DFT results

compound, symmetry, system, experiment, functional, remark, result
SiC, P3m1, -2% biaxial strain in the (11-20) plane, "unstrained SiC (3C, F-43m): smallest direct gap 6.0 eV (298 K)", MGGAC, -, calculated smallest direct gap 3.586 eV
normal spinel Mg₂TiO₄, -, antisite Ti on the Mg sublattice, -, r2SCAN with HSE06 band edges, further charges may be stable, unpaired electrons (charge +2) 0.00; unpaired electrons (charge +1) 1; unpaired electrons (charge 0) 2
leningradite PbCu₃V₂O₈Cl₂, -, -, -, r²SCAN, -, "rms displacement at 298 K (V, a) 0.075 Å; rms displacement at 298 K (V, b) 0.077 Å; rms displacement at 298 K (V, c) 0.066 Å; rms displacement at 298 K (O, a) 0.096 Å; rms displacement at 298 K (O, b) 0.104 Å; rms displacement at 298 K (O, c) 0.093 Å"
Y2RuPtAl4, Amm2, -, -, r²SCAN, -, mean Bader charge (Y) 1.67 e; mean Bader charge (Ru) -3.81 e; mean Bader charge (Pt) -3.90 e; mean Bader charge (Al) 1.10 e
K2Al2Si3O10, Fdd2, -, -, r²SCAN, -, largest longitudinal e 0.94 C/m²; largest longitudinal g 140 mV m/N; largest clamped film e31f 0.34 C/m²; largest harvesting figure 1.4 GPa
CaGa₂P₂, P6₃/mmc, -, -, r²SCAN, -, quadrupole coupling size (Ga) 25.9 MHz; highest NQR line (Ga) 12.9 MHz; field gradient Vzz (P) -3.28 ×10²¹ V/m²; field gradient's asymmetry (P) 0.00
PbTiO₃, C2/m, -, -, HSE, -, calculated band gap 3.66 eV
Sb₄AlNAs₄, I4̄, -, -, HSE, -, lowest optical phonon at the zone centre (negative if imaginary) 61.61 cm⁻¹
ZrMo₈O₂₆, P1̄, "scheme: MBD-FI, parts: layers", -, HSE06+TS, -, exfoliation energy in HSE06+TS 40.1 meV/Å²
Mn₂Cl₂BrI, Cm, moments aligned ↑↑↓, -, r2SCAN+rVV10, -, calculated band gap 2.05 eV
V2IrGa, Immm, -, -, r²SCAN, -, mean Bader charge (V) 0.73 e; mean Bader charge (Ir) -1.58 e; mean Bader charge (Ga) 0.12 e
K₂TiF₆, P3̄m1, -, -, r²SCAN, -, mean Bader charge (K) 0.91 e; mean Bader charge (Ti) 2.53 e; mean Bader charge (F) -0.73 e
Rb₂Sn₂Te₃, C2/c, -, -, r2SCAN+rVV10, -, density 4.78 g/cm³; energy above competing phases 57 meV/atom; cohesive energy 3.00 eV/atom
Ag₂HfF₆, C2/c, -, -, r²SCAN, -, calculated band gap 2.63 eV
ZrMnSi, Pnma, -, -, r²SCAN, -, states at the Fermi level per eV per atom of its element (Zr 4d) 0.33; states at the Fermi level per eV per atom of its element (Mn 3d) 0.29; states at the Fermi level per eV per atom of its element (Si 3p) 0.053
Rb₂Se₃ (010) (Cmc2₁) with a SrTiO₃ (100) (Pm3̄m) overlayer, -, -, -, r2SCAN+rVV10 with HSE06 band edges, -, valence offset (film less substrate) -1.77 eV; conduction offset (film less substrate) 0.0230 eV
CaIn₂F₈, C2/m, -, -, r²SCAN, -, mean Bader charge (Ca) 1.75 e; mean Bader charge (In) 2.23 e; mean Bader charge (F) -0.78 e
Nb₅N₆, P6₃/mcm, -, -, r²SCAN, -, mean phonon frequency (Nb) 221 cm-1; mean phonon frequency (N) 533 cm-1
MoNi₂Si₂, P4/mbm, -, -, r2SCAN+SOC, -, density of states within about 0.4 eV of the Fermi level 0.212 states/eV per atom
Co₂MnNiB₂, Fmm2, -, -, r²SCAN, -, density of states within about 0.4 eV of the Fermi level 0.363 states/eV per atom; spin polarisation near the Fermi level -31.05 %; highest zone-centre vibration of the computed cell 574.3 cm⁻¹; largest spin moment on one atom 3.186 μB; energy of mixing from CoNiB and CoMnB in the Fmmm structure -85.27 meV/atom
C22H32CuF2N4O6, P-1, -, -, r2SCAN+rVV10, -, volume 8.3 Å³ per atom
Ca₂MgZn, Cmcm, -, -, r²SCAN, -, plasma frequency 4.12 eV; rms Fermi velocity 4.95 ×10⁵ m/s; resistivity times mean free path 15.8 ×10⁻¹⁶ Ω m²; lowest plasma frequency 3.14 eV; highest plasma frequency 4.76 eV; resistivity times mean free path along best axis 12.7 ×10⁻¹⁶ Ω m²
La₈CoNi₂Rh, P2/m, -, -, r²SCAN, elastically unstable, density 6.25 g/cm³
YZnAsO, P4/nmm, -, -, r²SCAN, -, field gradient Vzz (Y) 8.59 ×10²¹ V/m²; field gradient's asymmetry (Y) 0.00; field gradient Vzz (Zn) -0.84 ×10²¹ V/m²; field gradient's asymmetry (Zn) 0.00; quadrupole coupling size (Zn) 2.48 MHz; highest NQR line (Zn) 0.744 MHz
SrNiSi, P2₁3, -, -, r²SCAN, -, reflectance (450 nm) 56 %; reflectance (550 nm) 57 %; reflectance (633 nm) 53 %; reflectance (650 nm) 53 %
Cu₂HgSiSSe₃, Cm, -, -, HSE, -, electron effective mass 0.14 electron masses
Mg₃Al₄O₉, P1̄, Cu interstitial, -, "r2SCAN, against HSE06's band edges", -, "defect's donor level, below the conduction-band bottom 0.56 eV; defect's deepest level, from the nearer band edge 2.26 eV"
YAlN₂, I4̄2d, -, -, HSE, -, calculated band gap 4.03 eV
GeSb₄S₇, P2₁/m, -, -, r2SCAN+SOC, "The undoped crystal's own electrons and holes change the coefficient by 10 μV/K or more up to 10¹⁸ per cm³ at 900 K, and the second set's often at heavier doping and lower temperature too. Those values hang on the gap, and on giving electrons and holes the same relaxation time. r2SCAN usually makes a gap too narrow. HSE06 gives these bands a gap of 1.58 eV", undoped Seebeck coefficient (600 K) -551 μV/K; undoped Seebeck coefficient (900 K) -372 μV/K
Sc₅As₂S, Pnma, -, -, r²SCAN, -, elastic constant (C44) 70.5 GPa; elastic constant (C55) 40.3 GPa; elastic constant (C66) 65.0 GPa
Cs₅KH₆, C2/m, -, -, r2SCAN+SOC, -, valence spin splitting 0.00 meV; valence spin splitting coefficient α 0.00 eV Å; conduction spin splitting 0.00 meV; conduction spin splitting coefficient α 0.00 eV Å
RbVCl₆, C2/c, -, -, r2SCAN+rVV10, -, formation energy -1.57 eV per atom